{"formula": "Mg₂NiLi", "sg": "No. 225", "xc": "r2SCAN", "unit-cell volume [Å³]": 251.5, "number of atoms in the cell": 16, "volume per atom [Å³]": 15.72}
{"formula": "BiNbO₄", "sg": "No. 36", "xc": "WC", "volume of the unit cell [Å³]": 328.0, "number of atoms in the cell": 24}
{"formula": "ordered RbMg₀.₅Cd₀.₅F₃", "sg": "No. 225", "xc": "PBEsol+D3", "unit-cell volume [Å³]": 597.1, "number of atoms in the cell": 40}
{"formula": "TaS3", "sg": "C2/m", "xc": "r2SCAN+rVV10", "conventional cell volume [Å³]": 942.7, "number of formula units Z": 12}
{"formula": "Ca9Pt6H", "sg": "R-3", "xc": "r2SCAN", "unit cell volume (hexagonal axes, Z = 3) [Å³]": 1107}
{"formula": "NaTl₄ScO₄", "sg": "No. 82", "xc": "r2SCAN", "unit cell volume (Z = 2) [Å³]": 423.2}
{"formula": "BaPtN", "sg": "No. 63", "xc": "r2SCAN+rVV10", "volume of the unit cell (Z = 4) [Å³]": 269.9, "volume per atom [Å³]": 22.49}
{"formula": "K₈O₃I₂", "sg": "No. 12", "xc": "r2SCAN+rVV10", "conventional cell volume (26 atoms) [Å³]": 875.9, "volume per atom [Å³]": 33.69}
{"formula": "ordered Mg₀.₂₅Zn₀.₇₅Se₀.₂₅S₀.₅Te₀.₂₅", "sg": "No. 38", "xc": "PBEsol", "cell volume [Å³]": 367.0, "number of atoms in the cell": 16}
{"formula": "YURh₄B₄C₂", "sg": "No. 65", "xc": "HSE06", "cell volume V (Z = 2) [Å³]": 290.7, "volume per atom [Å³]": 12.11}
{"formula": "Si₃As₃N", "sg": "No. 176", "xc": "r2SCAN", "conventional cell volume (Z = 2) [Å³]": 284.1}
{"formula": "Cu₄Mg₂SiGeSe₈", "sg": "No. 38", "xc": "PBEsol", "volume of the unit cell [Å³]": 705.0, "number of formula units Z": 2, "volume per atom [Å³]": 22.03}
{"formula": "Ag3Hg2Zn2", "sg": "I4/mmm", "xc": "r2SCAN", "unit cell volume [Å³]": 249.9, "number of atoms in the cell": 14}
{"formula": "BeAlReO6", "sg": "P-421m", "xc": "r2SCAN+rVV10", "volume of the conventional unit cell [Å³]": 203.6, "number of formula units Z": 2, "volume per atom [Å³]": 11.31}
{"formula": "Y2In3N5", "sg": "I4/mmm", "xc": "PBE", "volume of the unit cell (20 atoms) [Å³]": 279.8, "volume per atom [Å³]": 13.99}
{"formula": "Sm₄GaSbS₉", "sg": "No. 41", "xc": "MS2", "unit cell volume [Å³]": 2716, "number of atoms in the cell": 120}
{"formula": "Pb₂ZrSnO₆", "sg": "No. 25", "xc": "PBEsol", "unit-cell volume (Z = 1) [Å³]": 140.8, "volume per atom [Å³]": 14.08}
{"formula": "La₂F₃Br₃", "sg": "No. 174", "xc": "PBEsol", "unit cell volume [Å³]": 170.2, "number of formula units Z": 1}
{"formula": "Sc₄BiSb₃", "sg": "No. 65", "xc": "mBEEF", "volume of the conventional unit cell [Å³]": 411.4, "number of atoms in the cell": 16}
{"formula": "Zr2S2SeTe", "sg": "P3m1", "xc": "LDA", "volume of the unit cell [Å³]": 139.9, "number of formula units Z": 1, "volume per atom [Å³]": 23.32}
{"formula": "KSbO₂", "sg": "No. 15", "xc": "PET-MAD-S 1.6 (machine-learned potential)", "unit-cell volume [Å³]": 297.0, "number of formula units Z": 4, "volume per atom [Å³]": 18.56}
{"formula": "LaAgGa₂", "sg": "No. 63", "xc": "PET-OMat-S (machine-learned potential)", "unit-cell volume (16 atoms) [Å³]": 348.7, "volume per atom [Å³]": 21.80}
{"formula": "Hf₅Ru₄Cu", "sg": "No. 123", "xc": "r2SCAN", "volume of the unit cell (Z = 1) [Å³]": 168.6}
{"formula": "Ag₂GeTeO₆", "sg": "No. 146", "xc": "r2SCAN+D3(BJ)-ATM", "volume of the unit cell (hexagonal axes, 30 atoms) [Å³]": 382.7}